DFT results

ordered FeAl0.5Ga1.5O4 (R-3m, #166) was studied in r²SCAN (remark: not the ground state), where its conventional cell volume (hexagonal axes, 42 atoms) equals 431.8 Å³. PtRuGeSi (P2_1, #4) was studied in PET-OMAD-S (machine-learned potential), where its conventional cell volume (8 atoms) equals 110.7 Å³. Within LDA, In6As5Sb (P3m1, #156) is found to have a conventional cell volume (Z = 1) of 338.7 Å³. PdCs6I4 (R-3c, #167) was studied in r2SCAN+rVV10, where its conventional cell volume (hexagonal axes, Z = 6) equals 3419 Å³. Within LDA, Cd2SnPb2S5 (R3m, #160) is found to have a conventional cell volume (hexagonal axes, Z = 3) of 674.5 Å³. MoRuNb2 (Pmmm, #47) was studied in PET-OMAD-S (machine-learned potential), where its conventional cell volume equals 63.42 Å³ and its number of formula units Z equals 1. Hf7Si (I4/mmm) was studied in r²SCAN, where its conventional cell volume equals 333.8 Å³ and its number of formula units Z equals 2. Within MEAM (force field), Co3Cu (P-6m2, #187) is found to have a conventional cell volume (4 atoms) of 45.23 Å³.